First-principles data

With SevenNet-0 (machine-learned potential), we obtain for Mg6S5Se (space group P3m1) a conventional cell volume of 284.7 Å³ and a number of formula units Z of 1. With EAM (force field), we obtain for Ti8Pd2CoCu (space group C2/m) a unit-cell volume of 395.7 Å³ and a number of atoms in the cell of 24.